Q: What does HSE06 give for WN₂ (space group P6₄22)?
A: The unit-cell volume is 185.7 Å³ and the number of formula units Z is 3.

Q: What does MACE-MPA-0 (machine-learned potential) give for AgBiCr2O8 (space group I-4)?
A: The unit-cell volume is 318.1 Å³ and the number of formula units Z is 2.

Q: What does r2SCAN+rVV10 give for TlHgSbTe₃ (space group R3̄m)?
A: The unit-cell volume (hexagonal axes, Z = 6) is 1229 Å³.

Task: estimate the PBEsol result for Mg3Hg4S5Se2 (space group R3m).
Answer: unit-cell volume (hexagonal axes, Z = 3) 1056 Å³

Q: What does r2SCAN give for LiNpN₂ (space group I4₁/amd)?
A: The unit-cell volume is 208.0 Å³, the number of atoms in the cell is 16 and the volume per atom is 13.00 Å³.

Q: What does AM05 give for skutterudite CoSb₃?
A: The unit-cell volume is 722.9 Å³ and the number of formula units Z is 8.

Q: What does r2SCAN give for HfSn₂GeO₈ (space group Cmmm)?
A: The unit-cell volume (Z = 2) is 275.9 Å³.

Q: What does PBE give for MgZn₃Bi₂S (space group P4/mmm)?
A: The unit-cell volume (Z = 1) is 187.2 Å³ and the volume per atom is 26.74 Å³.

Q: What does r2SCAN+D3(BJ) give for C₄H₁₀F₄SnS₂ (space group P2₁/c)?
A: The unit-cell volume (84 atoms) is 877.0 Å³.

Task: estimate the HSEsol result for LiCuTe (space group F4̄3m).
Answer: unit-cell volume (Z = 4) 221.9 Å³ and volume per atom 18.49 Å³

Task: estimate the r2SCAN result for Li₂Fe₃Ir₈Al₃ (space group Pm3̄m).
Answer: unit-cell volume 209.4 Å³ and number of formula units Z 1

Task: estimate the HSE06 result for CoPd₃ (space group P4/mmm).
Answer: unit-cell volume (Z = 1) 58.21 Å³

Q: What does PET-MAD-S 1.6 (machine-learned potential) give for ordered TlCl₀.₅Br₀.₅ (space group P4/mmm)?
A: The unit-cell volume (4 atoms) is 120.9 Å³.

Task: estimate the HSE06 result for NiAgAl2 (space group Fm-3m).
Answer: unit-cell volume (16 atoms) 222.7 Å³ and volume per atom 13.92 Å³

Q: What does HSE06 give for Ta₂Ti₂C₃ (space group R3m)?
A: The unit-cell volume (hexagonal axes) is 248.3 Å³ and the number of formula units Z is 3.

Q: What does r2SCAN+rVV10 give for Pb₄PdSe₄ (space group P4̄3m)?
A: The unit-cell volume (Z = 1) is 246.8 Å³ and the volume per atom is 27.42 Å³.

Q: What does PBEsol give for Cs₂NaNbOH₅ (space group I4mm)?
A: The unit-cell volume (Z = 2) is 351.8 Å³.

Q: What does r2SCAN+D3(BJ) give for AsTe (space group Fm-3m)?
A: The unit-cell volume is 201.1 Å³, the number of atoms in the cell is 8 and the volume per atom is 25.14 Å³.

Task: estimate the PBEsol result for BaCu₂S₂ (space group I4/mmm).
Answer: unit-cell volume 182.9 Å³ and number of formula units Z 2

Task: estimate the HSEsol result for alpha-Mg₃Bi₂ (space group P3̄m1).
Answer: unit-cell volume (5 atoms) 136.1 Å³

Q: What does r2SCAN give for VPtAl (space group P63/mmc)?
A: The unit-cell volume (Z = 2) is 88.08 Å³ and the volume per atom is 14.68 Å³.

Q: What does r2SCAN give for ScRuGe (space group P6̄2m)?
A: The unit-cell volume (Z = 3) is 144.9 Å³ and the volume per atom is 16.10 Å³.

Q: What does PBE+U give for monoclinic WO3 (space group P21/c)?
A: The unit-cell volume is 456.0 Å³ and the number of formula units Z is 8.

Q: What does r2SCAN give for Mo₂Ni₆P₃ (space group Pmmn)?
A: The unit-cell volume (Z = 2) is 253.0 Å³.